DFT results

Ti2NAs (P6_3/mmc)
functional: r²SCAN
heat of formation: -1.4 eV/atom

TaRuPdPt (Pmmm)
functional: r²SCAN
heat of formation: -0.5 eV/atom

BaSrGeO4 (P2_1/m)
functional: r²SCAN
heat of formation: -2.7 eV/atom

K3HgZn2F9 (P-3m1)
functional: r²SCAN
heat of formation: -2.6 eV/atom

chalcopyrite cadmium tin diphosphide
functional: r2SCAN+rVV10
heat of formation: -0.2 eV/atom
expt.: formation enthalpy -89.8 kJ/mol

HfTiMo14 (Cmmm)
functional: r²SCAN
heat of formation: 0.0 eV/atom

Ba3Zn4In2 (C2/m)
functional: r²SCAN
heat of formation: -0.3 eV/atom

BeCd4Se5 (R3m)
functional: TM
remark: doubtful: it includes the strain energy of another functional's geometry
heat of formation: -0.5 eV/atom